Crystal, Space group, Functional, Result
C26H32N2O2, P1, r²SCAN+rVV10, volume of the conventional unit cell 539.4 Å³; number of atoms in the cell 62
Rb2LiBi, P63/mmc, HSE06+D3, volume of the conventional unit cell 288.9 Å³; number of formula units Z 2; volume per atom 36.11 Å³
MgNb2Si, P4_2/mmc, DFT (r2SCAN), volume of the conventional unit cell (8 atoms) 133.4 Å³; volume per atom 16.68 Å³
FeSi, F-43m, DFT (PBEsol), volume of the conventional unit cell 132.8 Å³; number of atoms in the cell 8
Ni4As, I4/m, DFT (r2SCAN), volume of the conventional unit cell (10 atoms) 110.1 Å³
Ga2AlP2As, P3m1, PBEsol+D3(BJ), volume of the conventional unit cell 125.1 Å³; number of formula units Z 1
Pb3ZrNb2O9, Cmmm, DFT (r2SCAN), volume of the conventional unit cell (Z = 2) 411.2 Å³
Sc3VRu4, P4/mmm, DFT (r2SCAN), volume of the conventional unit cell (8 atoms) 124.0 Å³; volume per atom 15.50 Å³
Rb2TcOF4, P4/mmm, DFT (r2SCAN), volume of the conventional unit cell 150.8 Å³; number of atoms in the cell 8
ZrTa3O6, R-3, MACE-MPA-0 (machine-learned potential), "volume of the conventional unit cell (hexagonal axes, 60 atoms) 864.5 Å³"
Ba3ScGe, P4/nmm, DFT (r2SCAN), volume of the conventional unit cell (Z = 2) 432.6 Å³
Cs4AgBiSe, R3m, DFT (r2SCAN), volume of the conventional unit cell (hexagonal axes) 1067 Å³; number of formula units Z 3
Rb3KBr4, Cmmm, r²SCAN+rVV10, volume of the conventional unit cell 621.6 Å³; number of formula units Z 2
InGaTe2S, Cm, MACE-MPA-0+D3(BJ) (machine-learned potential), volume of the conventional unit cell (20 atoms) 564.9 Å³; volume per atom 28.25 Å³
KMgInAs2, I-4m2, HSEsol, volume of the conventional unit cell (10 atoms) 268.9 Å³
Cs2PdTe2, Immm, DFT (r2SCAN), volume of the conventional unit cell (Z = 2) 391.3 Å³